Calculated properties

Within r2SCAN+rVV10, Sc<sub>2</sub>AuO<sub>2</sub> (I4/mmm) is found to have a unit cell volume of 145.8 Å³ and a number of formula units Z of 2. Within r2SCAN+rVV10, Rb2LiVS4 (Fddd) is found to have a unit cell volume (64 atoms) of 1736 Å³. Sr4CoAu (P4/mmm) was studied in HSEsol (remark: doubtful), where its unit cell volume equals 228.3 Å³ and its number of formula units Z equals 1. Within DFT-r2SCAN, FeIr2Cu (R-3m) is found to have a unit cell volume (hexagonal axes, 12 atoms) of 159.0 Å³. Ge (C2/m) was studied in r2SCAN0, where its unit cell volume (16 atoms) equals 373.1 Å³ and its volume per atom equals 23.32 Å³. Within DFT-r2SCAN, PaP<sub>2</sub>O<sub>7</sub> (P2<sub>1</sub>2<sub>1</sub>2<sub>1</sub>) is found to have a unit cell volume (Z = 4) of 682.8 Å³. PbZnSSe (R3m) was studied in DFT-PBE, where its unit cell volume (hexagonal axes, 12 atoms) equals 318.9 Å³. Ni<sub>12</sub>Ga<sub>3</sub>Sn (P4/mmm) was studied in DFT-r2SCAN, where its unit cell volume equals 183.2 Å³ and its number of atoms in the cell equals 16. Sc<sub>5</sub>Te<sub>2</sub> (Cmcm) was studied in DFT-r2SCAN, where its unit cell volume equals 646.0 Å³, its number of formula units Z equals 4 and its volume per atom equals 23.07 Å³. Within PET-OMat-S (machine-learned potential), LiLaSnP2 (Pmmm) is found to have a unit cell volume of 106.6 Å³ and a number of atoms in the cell of 5. CaGa2 (Imma) was studied in PET-OMat-S (machine-learned potential), where its unit cell volume equals 259.3 Å³, its number of formula units Z equals 4 and its volume per atom equals 21.60 Å³. Within DFT-r2SCAN, HfZrSn2S8 (C2/m) is found to have a unit cell volume of 570.3 Å³ and a number of atoms in the cell of 24. BaSr<sub>2</sub>Ti<sub>3</sub>O<sub>9</sub> (P-3m1) was studied in DFT-PBE, where its unit cell volume (Z = 1) equals 189.2 Å³. Within r2SCAN+rVV10, GdS<sub>2</sub> (P2<sub>1</sub>/c) is found to have a unit cell volume (Z = 4) of 245.4 Å³ and a volume per atom of 20.45 Å³. Fr<sub>2</sub>MgS<sub>2</sub> (Ibam) was studied in PET-MAD-S 1.6 (machine-learned potential), where its unit cell volume (Z = 4) equals 692.3 Å³. Within WC, CaH<sub>4</sub>O<sub>2</sub>Br<sub>2</sub> (C2/m) is found to have a unit cell volume (Z = 2) of 335.5 Å³ and a volume per atom of 18.64 Å³. TaNb3S8 (P-6m2) was studied in optB88-vdW, where its unit cell volume equals 240.2 Å³, its number of atoms in the cell equals 12 and its volume per atom equals 20.01 Å³. Within DFT-PBE, MgRuP2 (R3m) is found to have a unit cell volume (hexagonal axes, 12 atoms) of 249.8 Å³. La<sub>3</sub>RuPt<sub>2</sub>Sn<sub>3</sub> (P-62m) was studied in DFT-r2SCAN, where its unit cell volume equals 212.5 Å³, its number of atoms in the cell equals 9 and its volume per atom equals 23.61 Å³. Si2O3Cl2 (C2) was studied in optB86b-vdW, where its unit cell volume (Z = 2) equals 301.0 Å³ and its volume per atom equals 21.50 Å³. KB2PO6 (P21) was studied in DFT-r2SCAN, where its unit cell volume (20 atoms) equals 210.8 Å³ and its volume per atom equals 10.54 Å³. Within vdW-DF2, YAl<sub>2</sub>Ge<sub>2</sub> (P-3m1) is found to have a unit cell volume (Z = 1) of 113.0 Å³. MgBeF<sub>4</sub> (I-4) was studied in r2SCAN+rVV10, where its unit cell volume equals 210.8 Å³, its number of formula units Z equals 2 and its volume per atom equals 17.57 Å³. Within MACE-MPA-0+D3(BJ) (machine-learned potential), ordered Zr<sub>0.5</sub>Ti<sub>0.5</sub>O<sub>2</sub> (Pnc2) is found to have a unit cell volume (12 atoms) of 138.4 Å³.